{"formula": "Rh", "sg": "Fm-3m", "case": "diffusion of the Ta_Rh-V_Rh complex, fcc", "xc": "r2SCAN", "migration barrier for 3D diffusion [eV]": 1.89, "highest transition-state energy among solute hops [eV]": 1.70, "activation energy of diffusion [eV]": 3.73, "vacancy formation energy [eV]": 1.81, "impurity-vacancy binding energy (positive for attraction) [eV]": -0.04}
{"formula": "Mg3Nb6O11 (magnesium niobium oxide)", "sg": "P-3m1", "case": "migration of the magnesium vacancy, ion charge: 2, path: the easiest", "xc": "r²SCAN on a learned potential's paths", "migration energy [eV]": 1.31}
{"formula": "SnO2 (tin oxide)", "sg": "P42/mnm", "case": "W_i migration, rutile, net charge +6", "xc": "r2SCAN", "remark": "r2SCAN's barrier changed by -0.32 eV from the smaller supercell to the larger, so it may not be converged in the cell's size; In r2SCAN another form that isn't compact lies up to 0.2 eV below the one that the barrier counts from; The lowest form's or the saddle's largest moves, in the smaller cell and then in HSE06, add up to over 0.8 Å, so HSE06's value is less sure", "2D migration barrier in the (0 0 1) plane [eV]": 1.44, "Em (3D, upper bound) [eV]": 2.14}
{"formula": "AlN (aluminum nitride)", "case": "diffusion of the Hf_Al-V_Al complex, wurtzite, doubly negative", "xc": "RPA+ on r²SCAN's orbitals", "remark": "this method missed its lab check", "activation energy for 3D migration [eV]": 2.99}